We ran r2SCAN with HSE06 band edges on the point defect F(O) in Pb5O8S in P2_1/c (crystallographic site 4e at (0.14, 0.67, 0.21), synthesis conditions most favoring the defect) and found that its defect formation enthalpy with the Fermi energy at midgap is -0.16 eV.
We ran r2SCAN with HSE06 band edges on the point defect Zr(Ca) in orthorhombic ZrCaO3 (under the most favorable growth conditions for the defect) (remark: further charges may be stable) and found that its defect formation enthalpy with the Fermi energy at midgap is -2.67 eV.
When the point defect Mg(Sr) in TiMg3SrN4 in I4_1/a (under the most favorable growth conditions for the defect) is calculated with r2SCAN with HSE06 band edges, the defect formation enthalpy with the Fermi energy at midgap is 1.71 eV.
We ran r2SCAN+rVV10 with HSE06 band edges on the point defect Ni(In) in ordered In0.875Al0.125As in F-43m (lattice site 4a (0 0 0), growth environment most favourable for its incorporation) and found that its defect formation enthalpy with the Fermi energy at midgap is 1.53 eV.